First-principles data

When Li2ZnO2 (Fdd2) is calculated with r2SCANh, the magnetic moment is 0.00 μB/formula unit.
We ran WC on VPd2Pt (P4/mmm) (remark: other calculations of this phase find no net moment) and found that its total spin moment is 1.21 μB per formula unit.
When In2GaAlO6 (Cm, No. 8) is calculated with r2SCAN meta-GGA, the total magnetic moment per formula unit is 0.00 μB.
We ran r2SCAN+U on ZnNi2SbO6 (R3, No. 146) and found that its total magnetic moment is 3.0 μB per formula unit.
When Ti2GeO6 (C2/m) is calculated with HSE06 hybrid DFT, the total magnetic moment per formula unit is 0.00 μB.
We ran r2SCANh on NaBi7Sc8(BO3)16 (R-3) (remark: the magnetic order is undecided) and found that its net magnetic moment per formula unit is 2.00 μB.
When NiGeO3 (R-3, No. 148) is calculated with r2SCAN+U, the net moment is 0.00 μB/formula unit.
When CuC4N3 (P1) is calculated with r2SCAN+D4, the magnetic moment is 0.00 μB per formula unit.
We ran r2SCAN meta-GGA on Mg2Ru2In (Cmmm, No. 65) and found that its net moment is 0.00 μB per formula unit.
We ran r2SCAN meta-GGA on Mn2Al3Ga3 (Cmm2) (remark: another spin order may be lower) and found that its net magnetic moment is 4.15 μB per formula unit.
When PdPt2Cu (P4/mmm) is calculated with r2SCAN meta-GGA, the total spin moment is 0.00 μB per formula unit.
When NaCuMnTe2 (P-6m2, No. 187) is calculated with r2SCAN meta-GGA, the magnetic moment per formula unit is 0.00 μB.
When post-perovskite NaMgF3 is calculated with r2SCAN+rVV10, the total magnetic moment is 0.00 μB/formula unit.
We ran r2SCAN meta-GGA on RbGaGe2O6 (C222_1, No. 20) and found that its magnetic moment is 0.00 μB/formula unit.
When CaLa3Mn4O12 (Pm, No. 6) is calculated with r2SCAN meta-GGA, the magnetic moment is 15.0 μB per formula unit.
When Ni2MnFeH2Te2O12 (P2_1, No. 4) is calculated with r2SCAN+U, the total magnetic moment is 0.00 μB per formula unit.